{"compound": "Pt(111) deposited on MoN(0001)", "method": "r2SCAN+rVV10", "interface spacing [Å]": 1.45}
{"compound": "monoclinic SrSc(PO4)2", "space_group": "C2/m, #12", "method": "r2SCAN", "per-atom electron population of the occupied Sc(3d) states": 1.1, "band center ε_3d − EF of occupied Sc states [eV]": -3.33, "per-atom electron population of the occupied P(3p) states": 1.0, "band center ε_3p − EF of occupied P states [eV]": -4.71, "per-atom electron population of the occupied O(2p) states": 5.0, "band center ε_2p − EF of occupied O states [eV]": -2.51}